Computed values

compound, space group, method, result
BaO9Sr2Zr3, P-3m1, SevenNet-l3i5 (machine-learned potential), volume of the conventional unit cell (15 atoms) 225.0 Å³; volume per atom 15.00 Å³
CaRhN, P4/mmm, optB86b-vdW, volume of the conventional unit cell 47.72 Å³; number of atoms in the cell 3
FeRu, Pm-3m, MACE-MPA-0 (machine-learned potential), volume of the conventional unit cell (2 atoms) 26.05 Å³; volume per atom 13.02 Å³
Ga2PdY2, C2/m, PET-OMat-S (machine-learned potential), volume of the conventional unit cell 434.8 Å³; number of formula units Z 4
sodium tetrachlorogallate (NaGaCl4), I-4, r²SCAN+rVV10, volume of the conventional unit cell (12 atoms) 334.7 Å³
NbPt, P4/mmm, TPSS, volume of the conventional unit cell 32.31 Å³; number of formula units Z 1
C3SiTiV, P3m1, DFT (r2SCAN), volume of the conventional unit cell 69.49 Å³; number of formula units Z 1
dolomite-type B2MgO6Sn, -, DFT (r2SCAN), "volume of the conventional unit cell (hexagonal axes, Z = 3) 286.8 Å³; volume per atom 9.560 Å³"